| Crystal | Symmetry | Method | Remark | Result |
|---|---|---|---|---|
| zinc-blende ruthenium mononitride | - | r2SCAN meta-GGA | - | cell volume V (8 atoms) 92.64 Å³; volume per atom 11.58 Å³ |
| Al1 As2 In2 Sb1 | Imm2 | DFT (PBEsol) | - | cell volume V (Z = 2) 338.9 Å³; volume per atom 28.25 Å³ |
| He (helium) | Pm-3n | r2SCAN+D3(BJ)-ATM+SOC | doubtful: the cell may not be fully relaxed | cell volume V 292.8 Å³; number of atoms in the cell 8 |
| intermetallic MnRh5 | Cmmm | r2SCAN meta-GGA | - | cell volume V (12 atoms) 165.6 Å³ |
| intermetallic CaAg2 | P6/mmm | DFT (PBEsol) | - | cell volume V (Z = 1) 67.62 Å³; volume per atom 22.54 Å³ |
| sodium tantalum selenide Na3TaSe4 | I-42m | r2SCAN+D3(BJ)-ATM | - | cell volume V 502.2 Å³; number of atoms in the cell 16 |
| intermetallic CoNi | P2/m | MEAM (force field) | - | cell volume V (8 atoms) 87.97 Å³ |
| magnesium vanadium oxide MgV4O10 | P-1 | r2SCAN+U | - | cell volume V 202.5 Å³; number of atoms in the cell 15 |
| As1 Ca1 Cr2 P1 | I4mm | DFT (PBEsol) | - | cell volume V 160.0 Å³; number of formula units Z 2 |
| SrRuO3 (monostrontium ruthenate) | I4/mcm | DFT (PBE) | - | cell volume V (20 atoms) 248.7 Å³ |
| hcp manganese metal | P6_3/mmc | HSE06 hybrid DFT | - | cell volume V (2 atoms) 20.23 Å³ |
| Mg3P2 (trimagnesium diphosphide) | P-3m1 | PBEsol+D3(BJ) | - | cell volume V (5 atoms) 92.30 Å³; volume per atom 18.46 Å³ |